Computed values

| crystal | symmetry | case | theory | remark | result | measured |
|---|---|---|---|---|---|---|
| CuSiAsS | R3m | for T = 600 K | DFT-r2SCAN | - | lattice thermal conductivity along the a axis within a single 100 nm grain 4.2 W/(m K); intragranular κ$_{lat}$ along the b axis (grain size 100 nm) 4.2 W/(m K); lattice thermal conductivity κ$_L$ of an individual 100 nm crystallite along the c axis 2.3 W/(m K) | - |
| C$_4$H$_3$Cl$_2$NS | P2$_1$/c | - | r2SCAN+rVV10 | - | unsigned quadrupole coupling constant (QCC) of S 27.1 MHz; maximum sulfur nuclear quadrupole resonance (NQR) frequency 14.3 MHz | - |
| Co2N | Pbcn | - | r2SCAN + SOC | - | MAE/V 0.61 MJ/m³; MCA energy 0.052 meV per magnetic atom | - |
| Hg4TeSe2S | I-42m | - | r2SCAN + SOC | The undoped crystal's own electrons and holes change the coefficient by 10 μV/K or more up to 10¹⁹ per cm³ at 300 K, up to 10²⁰ at 600 K and up to 10²⁰ at 900 K, and the second set's often at heavier doping and lower temperature too. Those values, of which some even have their sign reversed, hang on the gap, and on giving electrons and holes the same relaxation time. r2SCAN usually makes a gap too narrow. HSE06 gives these bands a gap of 0.03 eV | intrinsic Seebeck coefficient at room temperature -63 uV/K; intrinsic Seebeck coefficient at 600 K -54 uV/K; intrinsic Seebeck coefficient at 900 K -45 uV/K | - |
| LiTlNpS$_3$ | Cmcm | 237Np Mössbauer spectrum | DFT-r2SCAN | - | Np Mössbauer isomer shift with respect to NpAl$_2$ -3 mm/s | - |
| pyrochlore scandium pyrosilicate | - | under biaxial strain of -3% in the (111) plane | HSE06+BSE | - | E$_B$ of the lowest-lying direct exciton 0.798 eV; E$_{opt}$ (first bright exciton) 5.150 eV; refractive index n at 589 nm with electron-hole interaction 2.064 | unstrained Sc2Si2O7 (thortveitite, C2/m): refractive index = 1.756 (single crystal, at 589 nm, least principal value) |
| cubic Laves phase LuCo$_2$ | Fd$\bar{3}$m | spin polarisation off | DFT-r2SCAN | - | shear modulus μ 61.5 GPa; Young's modulus 164 GPa | - |
| tetragonal AgInS$_2$ (101) with a cubic CoSi$_2$ (110) overlayer | - | - | r2SCAN+rVV10 with HSE06 band edges | this method failed a lab check: a barrier's change between two metals on one substrate | electron injection barrier 0.12 eV; hole injection barrier 1.34 eV | - |
| AgAlGeS4 | I-4 | - | DFT-r2SCAN | - | K/μ 2.20; v$_l$ 4.31 km s⁻¹; shear-wave speed c$_s$ 2.29 km s⁻¹; average sound speed v$_{avg}$ 2.56 km s⁻¹; Debye temperature (Θ$_D$) 269 K; theoretical minimum κ$_L$ 0.62 W/(m K) | - |
| tantalum heminitride | P$\bar{3}$1m | - | DFT-r2SCAN | - | mass density 15.67 g cm⁻³; average nearest-neighbour interatomic distance 2.147 Å; unit-cell edge length a 5.289 Å; length of lattice vector c 4.933 Å; mean Ta-site bond distance (CN = 3) 2.155 Å | a = 5.285, c = 4.919 Å (β); Ta2N (hexagonal, P63/mmc): density = 15.86 g/cm³ (theoretical (X-ray) density) |
| UIClF | R3m | - | r2SCAN+rVV10 | - | net spin moment 0.00 Bohr magnetons per atom | - |
| KTlFe$_2$Cl$_8$ | C2/m | - | DFT-HSE06 | - | maximum absolute site-projected moment within Fe spheres 3.94 μB; maximum absolute site-projected moment within Cl spheres 0.14 μB | - |
| In7GaP8 | F-43m | Ga vacancy | r2SCAN+rVV10 with HSE06 band edges | further charges may be stable | E(+/3-) - E$_{VBM}$ 1.02 eV; E$_{CBM}$ - E(+/3-) 0.39 eV | - |
| Ca3Pt3Al | Cmcm | - | DFT-r2SCAN | - | optical reflectivity R at 450 nm 37 %; optical reflectivity R at 550 nm 47 %; optical reflectivity R at 633 nm 58 %; optical reflectivity R at 650 nm 61 % | - |
| Co$_3$Al$_2$Si$_3$O$_{12}$ | Ia$\bar{3}$d | - | rev-vdW-DF2 | - | K$_0$ 174 GPa | - |
| TmRuGa$_3$ | Pm$\bar{3}$m | - | DFT-r2SCAN | - | temperature coefficient of resistivity at room temperature 0.35 % per K; resistivity ρ at T = 77 K 5.7 uOhm cm; 8 nm wire resistivity at room temperature along the best of three axes 62 uOhm cm; 300 K current-weighted mean free path of conduction electrons 7.0 nm; transport relaxation time τ$_{tr}$ (Drude model, 300 K) 11 fs; electronic thermal conductivity from the Wiedemann–Franz law at room temperature 23 W/(m K) | - |
| ferroelectric lithium metaniobate | - | La$_{Li}$ defect | DD-RSH-CAM | further charges may be stable | E(3+/2+) - E$_{VBM}$ 1.66 eV; E$_{CBM}$ - E(3+/2+) 4.54 eV; E(2+/+) - E$_{VBM}$ 4.94 eV; E$_{CBM}$ - E(2+/+) 1.27 eV | - |
| Hf$_5$Co$_4$Ge | P4/mmm | - | PET-OMat-S (machine-learned potential) | without LO-TO splitting | top zone-centre optical mode 183 1/cm | - |
| HfTiRu | Amm2 | - | DFT-r2SCAN | - | heat of formation -0.53 eV per atom | - |
| La3Zn2Al4 | C2/m | - | DFT-r2SCAN | - | net spin moment 0.08 Bohr magnetons per atom | - |
| Co2VGe | P63/mmc | - | DFT-r2SCAN | - | net spin moment 0.00 Bohr magnetons per atom | - |
| NbFe$_2$ | Fd$\bar{3}$m | - | DFT-r2SCAN | - | nearest-neighbour spacing d(Fe–Fe) 2.44 Å; minimum Nb–Fe interatomic distance 2.86 Å | - |
| MgNbOsAl | F$\bar{4}$3m | - | DFT-r2SCAN | - | occupation n_4d per Nb atom 4.6; occupied Nb 4d band center relative to the valence band maximum -2.36 eV; occupation n_5d per Os atom 7.2; occupied Os 5d band center relative to the valence band maximum -2.55 eV; occupation n_3p per Al atom 2.7; occupied Al 3p band center relative to the valence band maximum -3.12 eV | - |
| MgRh$_2$ZnGa$_2$ | P$\bar{3}$m1 | - | DFT-r2SCAN | - | imaginary dielectric function ε$_2$ (interband only) at 0.5 eV 47; imaginary dielectric function ε$_2$ (interband only) at 0.75 eV 31; imaginary dielectric function ε$_2$ (interband only) at 1 eV 20; imaginary dielectric function ε$_2$ (interband only) at 1.25 eV 13; imaginary dielectric function ε$_2$ (interband only) at 1.5 eV 9.6; imaginary dielectric function ε$_2$ (interband only) at 2 eV 11 | - |
| Ni$_3$Sn$_4$ | R$\bar{3}$m | - | DFT-r2SCAN | - | pressure coefficient of the highest-frequency mode 4.7 cm-1/GPa; Grueneisen coefficient of the highest-lying vibrational mode 2.21; lowest mode Grüneisen constant from 50 cm-1 upwards 1.9; bulk modulus B 111 GPa | - |
| Sc$_4$P$_3$Se | Cmmm | - | DFT-r2SCAN | - | CIE 1976 lightness 66; CIE a* -1; b* -3; CIELAB chroma C* 3 | - |
| Pd$_9$NiAg$_2$ | P4/mmm | - | PET-OMat-S (machine-learned potential) | - | mean atomic volume 15.3 Å3/atom | - |
| NbRuP | Pnma | holes | r2SCAN + SOC | The undoped crystal's own electrons and holes change the coefficient by 10 μV/K or more up to 10²¹ per cm³ at 300 K, up to 10²¹ at 600 K and up to 10²¹ at 900 K, and the second set's often at heavier doping and lower temperature too. Those values, of which some even have their sign reversed, hang on the overlap, and on giving electrons and holes the same relaxation time. r2SCAN can close a real gap. HSE06 gives these bands no gap | S (300 K, doping 1e+18 cm⁻³) -4 uV/K; S (300 K, doping 1e+19 cm⁻³) -4 uV/K; S (300 K, doping 1e+20 cm⁻³) -4 uV/K; S (300 K, doping 1e+21 cm⁻³) 0 uV/K | - |
| K$_5$Te$_3$ | I4/m | - | r2SCAN+rVV10 | - | K c-axis RMS displacement at 298 K 0.167 Å; √⟨u_⊥c²⟩ of K at 298 K 0.158 Å; Te c-axis RMS displacement at 298 K 0.138 Å; √⟨u_⊥c²⟩ of Te at 298 K 0.143 Å | - |
| Mn$_5$PdS$_8$ | F$\bar{4}$3m | - | DFT-r2SCAN | - | average Bader volume per Mn atom 10.5 Å^3; average Bader volume per Pd atom 20.2 Å^3; average Bader volume per S atom 22.8 Å^3 | - |
| MnPd$_8$As$_2$ | Cm | - | DFT-r2SCAN | - | 3d-projected local density of states at the Fermi level per eV per manganese atom 0.16; 4d-projected local density of states at the Fermi level per eV per palladium atom 0.28; 4s-projected local density of states at the Fermi level per eV per arsenic atom 0.10; 4p-projected local density of states at the Fermi level per eV per arsenic atom 0.38 | - |
| amorphous Si$_{0.62}$Mg$_{0.17}$Ba$_{0.11}$Al$_{0.1}$O$_{1.21}$N$_{0.3}$ | - | - | r2SCAN+rVV10 | a learned potential made the glass | c$_v$ (harmonic, 100 K) 0.227 J g⁻¹ K⁻¹; c$_v$ (harmonic, 150 K) 0.356 J g⁻¹ K⁻¹; c$_v$ (harmonic, 200 K) 0.465 J g⁻¹ K⁻¹; c$_v$ (harmonic, 250 K) 0.555 J g⁻¹ K⁻¹; c$_v$ (harmonic, 300 K) 0.629 J g⁻¹ K⁻¹; c$_v$ (harmonic, 400 K) 0.737 J g⁻¹ K⁻¹ | - |